We ran rVV10 on Cd2FeClBr5 (P3m1, #156) and found that its cell volume (9 atoms) is 244.9 Å³. When Bi2S2BrI (Pmm2, #25) is calculated with r2SCAN+D4, the volume of the unit cell is 200.6 Å³, the number of formula units Z is 1 and the volume per atom is 33.43 Å³. When IrAsSe (P213) is calculated with r2SCAN+rVV10, the unit cell volume is 211.1 Å³ and the number of formula units Z is 4. When PtNO2F6 (Cmmm, #65) is calculated with r2SCAN+D3(BJ), the unit cell volume (20 atoms) is 249.0 Å³. When W2MoSe4Te2 (P-6m2, #187) is calculated with r2SCAN+rVV10, the volume of the conventional unit cell is 206.9 Å³ and the number of atoms in the cell is 9. When Sr2Pd4As2BiP (P4mm, #99) is calculated with MACE-MPA-0 (machine-learned potential), the cell volume (Z = 1) is 213.6 Å³. When KMgP (P4/nmm) is calculated with DFT (r2SCAN), the unit cell volume (Z = 2) is 149.6 Å³. We ran hybrid DFT (HSE06) on ZnGaSnSb3 (Imm2) and found that its conventional cell volume is 370.4 Å³, its number of atoms in the cell is 12 and its volume per atom is 30.87 Å³. We ran revPBE+D3 on SrCd2Sb2 (P-3m1, #164) and found that its conventional cell volume is 146.5 Å³, its number of formula units Z is 1 and its volume per atom is 29.30 Å³. We ran DFT (r2SCAN) on Sc4Ni3Pd (R-3m, #166) and found that its cell volume (hexagonal axes) is 388.6 Å³, its number of atoms in the cell is 24 and its volume per atom is 16.19 Å³. We ran DFT (r2SCAN) on La3Fe7Ga2 (R-3m) and found that its unit-cell volume (hexagonal axes, Z = 3) is 629.3 Å³ and its volume per atom is 17.48 Å³. When barium metatantalate (BaTa2O6) (Pbam, #55) is calculated with AM05, the unit cell volume (Z = 2) is 248.9 Å³. When MgMn2O8 (P-3m1, #164) is calculated with PET-OMat-S+D3(BJ) (machine-learned potential), the volume of the conventional unit cell is 155.0 Å³, the number of atoms in the cell is 11 and the volume per atom is 14.09 Å³. We ran PET-OMAD-S+D3(BJ) (machine-learned potential) on SbAsSe4 (P-1, #2) and found that its unit-cell volume is 284.8 Å³ and its number of formula units Z is 2. When SbAsO4 (I4_1/a, #88) is calculated with DFT-PBEsol, the unit-cell volume is 289.3 Å³ and the number of formula units Z is 4. When Y2NiSnSe6 (Pmc2_1, #26) is calculated with r2SCAN+rVV10, the cell volume V (Z = 2) is 511.2 Å³ and the volume per atom is 25.56 Å³.